Ti3VCo4 [P4/mmm]
functional: PBEsol+DMFT
electronic specific-heat coefficient γ: 60.208 mJ/(mol K²)

Al2Ti [Cmmm], -1% (100) biaxial strain
functional: PBEsol+DMFT
electronic specific-heat coefficient γ: 3.378 mJ/(mol K²)

CuFeGa2 [P4/mmm]
functional: PBEsol+DMFT
electronic specific-heat coefficient γ: 24.752 mJ/(mol K²)

Mg4PdRh [Cmmm]
functional: PBEsol+DMFT
electronic specific-heat coefficient γ: 6.282 mJ/(mol K²)

Ge3Mo5 [I4/mcm], ε_[001] = -1.5%, uniaxial
functional: PBEsol+DMFT
electronic specific-heat coefficient γ: 12.664 mJ/(mol K²)

Ge4NiPd2 [R-3m]
functional: PBEsol+DMFT
electronic specific-heat coefficient γ: 6.972 mJ/(mol K²)

Co3Ga, (100) surface slab, thickness: approx. 7 Å
functional: PBEsol+DMFT
electronic specific-heat coefficient γ: 68.56 mJ/(mol K²)

CrCo2 [Cmcm], (010) surface, 12.8 Å film
functional: PBEsol+DMFT
electronic specific-heat coefficient γ: 22.329 mJ/(mol K²)

fluorite-type cobalt disilicide (CoSi2) [Fm-3m], +1% (110) biaxial strain
functional: PBEsol+DMFT
electronic specific-heat coefficient γ: 2.658 mJ/(mol K²)
experimental value: unstrained CoSi2 (Fm-3m): Sommerfeld coefficient = 3.69 mJ/(mol K²) (low-temperature specific heat)

Al2Co3Ti2 [R3m]
functional: PBEsol+DMFT
electronic specific-heat coefficient γ: 40.866 mJ/(mol K²)

D022 Ni3V [I4/mmm]
functional: PBEsol+DMFT
electronic specific-heat coefficient γ: 7.616 mJ/(mol K²)

AuC2SV4 [P-6m2]
functional: PBEsol+DMFT
electronic specific-heat coefficient γ: 16.824 mJ/(mol K²)

Ir2NiSe4 [C2/m], ε_[001] = -0.8%, uniaxial
functional: PBEsol+DMFT
electronic specific-heat coefficient γ: 18.221 mJ/(mol K²)

corundum-type titanium(III) oxide (Ti2O3) [R-3c]
functional: PBEsol+DMFT
electronic specific-heat coefficient γ: 7.355 mJ/(mol K²)

RuSn8 [P-62m]
functional: PBEsol+DMFT
electronic specific-heat coefficient γ: 13.860 mJ/(mol K²)

Co2Ni3Pd2 [C2/m]
functional: PBEsol+DMFT
electronic specific-heat coefficient γ: 181.93 mJ/(mol K²)

MgNiP [P-6m2]
functional: PBEsol+DMFT
electronic specific-heat coefficient γ: 2.991 mJ/(mol K²)

CoNi9Pd2 [P4/mmm]
functional: PBEsol+DMFT
electronic specific-heat coefficient γ: 272.5 mJ/(mol K²)

GeHfMo [Pnma], (001) surface, film thickness 4.1 Å
functional: PBEsol+DMFT
electronic specific-heat coefficient γ: 7.875 mJ/(mol K²)

HfNi4P2 [P4_2/mnm]
functional: PBEsol+DMFT
electronic specific-heat coefficient γ: 18.200 mJ/(mol K²)

GaMo4NiS8 [F-43m], with the lattice vectors of Cr4NiGaS8
functional: PBEsol+DMFT
electronic specific-heat coefficient γ: 35.70 mJ/(mol K²)

Au2RhSc [I-4m2], (100) surface, film thickness 8.1 Å
functional: PBEsol+DMFT
electronic specific-heat coefficient γ: 3.628 mJ/(mol K²)

V2Se [P4/nmm], sheet, 1 layer
functional: PBEsol+DMFT
electronic specific-heat coefficient γ: 8.964 mJ/(mol K²)

Al2SiTi [Cmcm]
functional: PBEsol+DMFT
electronic specific-heat coefficient γ: 3.592 mJ/(mol K²)